{"compound": "Hg4Ca3Sr2Ba", "space_group": "#6", "method": "PBE", "unit cell volume [Å³]": 324.0, "number of formula units Z": 1}
{"compound": "Ti2SrCaO6", "space_group": "#99", "method": "PBE", "cell volume V (10 atoms) [Å³]": 121.8}
{"compound": "MoZnBa2O6", "space_group": "#166", "method": "r2SCAN", "conventional cell volume (hexagonal axes, 60 atoms) [Å³]": 829.2}
{"compound": "WRuAg2", "space_group": "Amm2", "method": "rev-vdW-DF2", "volume of the unit cell (Z = 4) [Å³]": 255.9}
{"compound": "Al4GaAsSb4", "space_group": "#160", "method": "PET-MAD-S 1.6 (machine-learned potential)", "unit cell volume (hexagonal axes) [Å³]": 846.5, "number of atoms in the cell": 30, "volume per atom [Å³]": 28.22}
{"compound": "InGaSe3", "space_group": "P61", "method": "r²SCAN+rVV10", "unit cell volume [Å³]": 798.9, "number of atoms in the cell": 30}
{"compound": "BaC4O4 (barium squarate)", "space_group": "#12", "method": "r2SCAN", "unit cell volume [Å³]": 261.4, "number of formula units Z": 2}
{"compound": "Ta2GeSi3", "space_group": "Amm2", "method": "LAK", "unit cell volume [Å³]": 182.1, "number of formula units Z": 2}
{"compound": "FeLuC", "space_group": "#131", "method": "r2SCAN", "conventional cell volume (Z = 2) [Å³]": 89.10}
{"compound": "PtTeIBr", "space_group": "#11", "method": "optB86b-vdW", "volume of the conventional unit cell [Å³]": 221.1, "number of atoms in the cell": 8, "volume per atom [Å³]": 27.64}
{"compound": "VNbO5", "space_group": "#129", "method": "r2SCAN", "unit cell volume [Å³]": 187.5, "number of atoms in the cell": 14}
{"compound": "wurtzite CdS", "space_group": "P63mc", "method": "PBEsol", "unit cell volume [Å³]": 99.26, "number of atoms in the cell": 4}
{"compound": "delta-yttrium dihydride", "method": "PET-OMAD-S (machine-learned potential)", "volume of the unit cell (12 atoms) [Å³]": 136.7, "volume per atom [Å³]": 11.39}
{"compound": "Eu2Cs3Cl7", "space_group": "#139", "method": "r²SCAN+rVV10", "cell volume [Å³]": 871.2, "number of formula units Z": 2, "volume per atom [Å³]": 36.30}
{"compound": "ZrMg2N2", "space_group": "#164", "method": "r²SCAN+rVV10", "unit-cell volume (5 atoms) [Å³]": 67.85, "volume per atom [Å³]": 13.57}
{"compound": "Ga4PBi3", "space_group": "#215", "method": "PET-OMat-S (machine-learned potential)", "cell volume [Å³]": 240.8, "number of formula units Z": 1}
{"compound": "NiVSb", "space_group": "#194", "method": "SevenNet-0 (machine-learned potential)", "unit-cell volume (Z = 2) [Å³]": 89.03}
{"compound": "Zr2N2BrI", "space_group": "#25", "method": "MACE-MPA-0+D3(BJ) (machine-learned potential)", "cell volume V [Å³]": 136.7, "number of atoms in the cell": 6}
{"compound": "PtCoSi4", "space_group": "#123", "method": "PET-OMat-S (machine-learned potential)", "unit cell volume [Å³]": 86.48, "number of atoms in the cell": 6}
{"compound": "Nb2Ta2Na3KO12", "space_group": "#115", "method": "PBE", "unit-cell volume [Å³]": 254.3, "number of atoms in the cell": 20}
{"compound": "MoPt3", "space_group": "Pm-3m", "method": "r2SCAN", "volume of the unit cell [Å³]": 61.99, "number of formula units Z": 1, "volume per atom [Å³]": 15.50}
{"compound": "PbHgBa", "space_group": "#156", "method": "r2SCAN", "cell volume (Z = 3) [Å³]": 320.5, "volume per atom [Å³]": 35.61}
{"compound": "monoclinic lithium hexafluorozirconate", "space_group": "#14", "method": "r2SCAN", "unit cell volume (Z = 4) [Å³]": 380.5, "volume per atom [Å³]": 10.57}
{"compound": "InWTaC", "space_group": "#187", "method": "r²SCAN+SOC", "cell volume V (8 atoms) [Å³]": 120.9}
{"compound": "MgRh2", "space_group": "P63/mmc", "method": "r2SCAN", "conventional cell volume [Å³]": 188.3, "number of atoms in the cell": 12}
{"compound": "ErVO4", "space_group": "I41/amd", "method": "r²SCAN+D3", "unit cell volume [Å³]": 308.4, "number of atoms in the cell": 24, "volume per atom [Å³]": 12.85}
{"compound": "Cd5S4Se", "space_group": "#71", "method": "PBE", "cell volume [Å³]": 428.5, "number of formula units Z": 2}
{"compound": "Fe4Pt2Pd2Ni", "space_group": "C2/m", "method": "PET-OMat-S (machine-learned potential)", "volume of the conventional unit cell (Z = 2) [Å³]": 244.5, "volume per atom [Å³]": 13.58}
{"compound": "MgSe (magnesium selenide)", "space_group": "#186", "method": "PBE", "volume of the conventional unit cell [Å³]": 322.8, "number of atoms in the cell": 12}
{"compound": "HgCd2Mg3Te6", "space_group": "#8", "method": "HSE06", "cell volume [Å³]": 828.7, "number of formula units Z": 2}
{"compound": "V3Te2Se", "space_group": "#166", "method": "r²SCAN+rVV10", "volume of the unit cell (hexagonal axes, 18 atoms) [Å³]": 380.7}
{"compound": "RuTaCN", "space_group": "#160", "method": "PBEsol", "unit cell volume (hexagonal axes) [Å³]": 127.0, "number of formula units Z": 3}